At the r2SCAN meta-GGA level, Na$_2$Te$_5$ in C2/m, No. 12 shows a unit cell volume (Z = 2) of 479.6 Å³ and a volume per atom of 34.26 Å³.
According to PET-OMat (a learned potential that was trained on PBE), at its own relaxed structure and not DFT's, CdCl2-type nickel dichloride has a unit cell volume (hexagonal axes) of 196.7 Å³ and a number of formula units Z of 3.
At the MACE-MPA-0 (machine-learned potential) level, O$_6$SnTa$_2$ in C2/m, No. 12 shows a unit cell volume (18 atoms) of 269.2 Å³.
According to r2SCAN meta-GGA, Ba$_3$Mo$_2$O$_8$ in C2/c, No. 15 has a unit cell volume of 892.3 Å³ and a number of formula units Z of 4.
At the DFT-LDA level, ZrS3 in P21/m shows a unit cell volume (Z = 2) of 155.7 Å³.
At the PET-OMAD-S (machine-learned potential) level, NbTa$_3$ in Fm$\bar{3}$m, No. 225 shows a unit cell volume of 282.3 Å³, a number of atoms in the cell of 16 and a volume per atom of 17.64 Å³.
According to DFT-LDA, MgGeO2 in P4/nmm has a unit cell volume of 101.2 Å³ and a number of atoms in the cell of 8.
According to r²SCAN+rVV10, Ag$_3$SiTe$_3$ in R$\bar{3}$, No. 148 has a unit cell volume (hexagonal axes) of 1166 Å³ and a number of atoms in the cell of 42.